r2SCANh gives monoclinic tungsten dioxide a μ_spin(W) of 0.00 μ_B.